First-principles data

Crystal; Space group; Functional; Result
orthorhombic bismuth(III) fluoride; Pnma, no. 62; r²SCAN; "theoretical slope of the minimum direct gap vs. ln(V/V0) -5.70 eV; incompressibility K 39.9 GPa"
orthorhombic Mg3CoO4; Cmmm, no. 65; r²SCAN+U; "theoretical slope of the minimum direct gap vs. ln(V/V0) 1.18 eV; normalized volume derivative of the magnetic moment, (V/M)(dM/dV) 0.00; incompressibility K 173 GPa"
orthorhombic Ba2CaPd3O6; Fmmm, no. 69; r²SCAN; "theoretical slope of the minimum direct gap vs. ln(V/V0) 0.04 eV; incompressibility K 86.0 GPa"